compound & symmetry & system & theory & remark & result & expt. \\
\hline
Ta4WTiC6 & P3m1 & Nb substituting for Ta (site 2 of 4), 1 in 16 & HSE06 & doubtful: it includes the strain energy of another functional's geometry & substitution energy -0.1 eV & - \\
Ti$_{2}$NiRhSb$_{2}$ & #160 & - & r2SCAN & - & field gradient Vzz (Ni) 0.86 ×10²¹ V/m²; field gradient's asymmetry (Ni) 0.00; quadrupole coupling size (Ni) 3.36 MHz; highest NQR line (Ni) 1.68 MHz; field gradient Vzz (Rh) -0.47 ×10²¹ V/m²; field gradient's asymmetry (Rh) 0.00 & - \\
V2Cr2C3 & R-3m & double counting: fixed, bands: r2scan, kelvin: 600 & r²SCAN+DMFT at 600 K with a fixed double counting & - & magnetic ions' share of the states at the poorer edge of the gap by DMFT, taken as 0 if there is no gap or a wide band sets it 0.00 % & - \\
TiGe$_{2}$O$_{6}$ & #15 & p-type transport & HSE06 + SOC & - & Seebeck coefficient at 900 K (doping 1e+18 per cm³) 826 μV/K; Seebeck coefficient at 900 K (doping 1e+19 per cm³) 628 μV/K; Seebeck coefficient at 900 K (doping 1e+20 per cm³) 430 μV/K; Seebeck coefficient at 900 K (doping 1e+21 per cm³) 233 μV/K & - \\
CrCo$_{2}$Sn & #225 & - & MACE-MPA-0 (machine-learned potential) & without LO-TO splitting & top optical phonon 192 cm-1 & - \\
MgCoGe & #129 & - & r2SCAN & - & highest mode slope 6.3 cm-1/GPa; highest mode Gruneisen parameter 1.89; bulk modulus 89 GPa & - \\
BeSe & P4/nmm & - & HSE06 & - & theoretical band gap 3.5 eV & BeSe (adamantine, F-43m): band gap = 4.3 eV (300 K) \\
NiPd$_{4}$Pt & #10 & - & r2SCAN & - & states at Fermi level with spin-orbit coupling 1.10 per eV per atom & - \\
PtN2 & Pa-3 & +1.6% biaxial strain in the (001) plane, other dimensions held & LDA & - & energy relative to the unstrained cell 12.82 meV/atom; mean in-plane stress, positive in tension 13.56 GPa & - \\
CaPbTi$_{2}$O$_{6}$ & #26 & - & PBEsol & - & density 6.24 g/cm³; energy above competing phases 17 meV/atom & - \\
Y$_{12}$Fe$_{6}$Al & #204 & - & r2SCAN & - & electrons outside the atoms per formula unit 0.78 & - \\
NiOs & P4/mmm & - & r2SCAN & - & net moment 0.0 μB/atom & - \\
Fe5Si & P-3m1 & - & r2SCAN & metallic, and in good metals electrons carry most of the heat & electronic thermal conductivity by Wiedemann Franz at 300 K (PBEsol) 35 W/(m K); bulk over shear modulus 3.61; longitudinal sound speed 5.71 km/s; transverse sound speed 2.57 km/s; mean sound speed 2.90 km/s; Debye temperature 383 K; minimum lattice thermal conductivity 1.2 W/(m K) & - \\
ordered ferroelectric hafnium zirconate & - & Na$_\text{i}$ diffusion, q = +1 & HSE06 & this method missed its lab check & migration barrier (along [1 0 0]) 2.01 eV & - \\
Rh2O3(II)-type aluminium oxide & - & - & HSE06 & - & electronic permittivity 3.17; refractive index 1.78; birefringence 0.003; reflectance below the gap 0.079; electronic polarisability 4.17 Å³ per formula unit & Al2O3 (phase not stated): electronic permittivity = 3.05; Al2O3 (sapphire, R-3c): refractive index = 1.769 (at 589.3 nm, 293 K), size of the birefringence = 0.008 (single crystal, at 1053 nm) \\
Li$_{4}$GeRuO$_{6}$ & #5 & - & r²SCAN shifted to the HSE06 gap & - & theoretical onset above band gap 0.04 eV; onset of direct absorption at 10 per μm 1.82 eV; direct absorption at 589 nm 17 per μm; efficiency of an ideal solar cell 0.5 μm thick by direct absorption 23.1 % & - \\
Mg$_{2}$MnAsO$_{6}$ & #1 & - & r²SCAN+U & - & shear modulus 100 GPa; Young's modulus 253 GPa; Poisson ratio 0.26; density 4.65 g/cm³; hydrostatic bulk modulus 175 GPa; universal anisotropy index 0.19 & - \\
Cs$_{3}$Sn$_{2}$Br$_{7}$ & #139 & - & r²SCAN+rVV10 shifted to the HSE06 gap & - & theoretical onset above band gap 0.00 eV; onset of direct absorption at 10 per μm 2.05 eV; direct absorption at 589 nm 12 per μm; efficiency of an ideal solar cell 0.5 μm thick by direct absorption 33.0 % & - \\
(01$\bar{1}$2)-oriented Ba$_{4}$Ir$_{3}$TaO$_{12}$ surface & #166 & Ba-terminated, with O beneath, from the bulk band edges & HSE06 & - & surface electron affinity 2.4 eV & - \\
SnSH2 & Cm & - & LDA & - & volume 19 Å³/atom & - \\
Rb$_{3}$AcU$_{2}$Te$_{6}$ & #12 & - & r²SCAN+rVV10 & - & mean electron mass 0.46 m_e & - \\
hexagonal magnesium diboride & - & - & r²SCAN + SOC & The undoped crystal's own electrons and holes change the coefficient by 10 μV/K or more up to 10²¹ per cm³ at 300 K, up to 10²¹ at 600 K and up to 10²¹ at 900 K, and the second set's often at heavier doping and lower temperature too. Those values hang on the overlap, and on giving electrons and holes the same relaxation time. r2SCAN can close a real gap. HSE06 gives these bands no gap & undoped Seebeck coefficient (300 K) 3 μV/K; undoped Seebeck coefficient (600 K) 5 μV/K; undoped Seebeck coefficient (900 K) 8 μV/K & - \\
CuGaAl$_{4}$Se$_{8}$ & #111 & - & HSE06 & - & electronic permittivity 5.95; refractive index 2.44; birefringence 0.041; reflectance below the gap 0.175; electronic polarisability 49.6 Å³ per formula unit & - \\
(001)-oriented BaInP surface & #62 & In-terminated, with Ba beneath & r²SCAN+rVV10 & - & surface energy 0.7 J/m2 & - \\